We ran r²SCAN, against HSE06's band edges on a substitutional Mn impurity at the Bi site in tetragonal Bi<sub>2</sub>O<sub>2</sub>Te (bismuth oxytelluride) (I4/mmm) and found that its acceptor level position above E<sub>v</sub> is 0.15 eV and its deepest defect transition level, from the nearer of the VBM and CBM is 0.15 eV.
When C2H9CoNO7P2 (P-1) is calculated with r²SCAN+U+rVV10, the stiffness matrix element C<sub>24</sub> is 6.4 GPa, the stiffness matrix element C<sub>25</sub> is -6.7 GPa, the stiffness matrix element C<sub>26</sub> is 5.5 GPa, the stiffness matrix element C<sub>34</sub> is -8.0 GPa, the stiffness matrix element C<sub>35</sub> is -6.5 GPa and the stiffness matrix element C<sub>36</sub> is -1.7 GPa.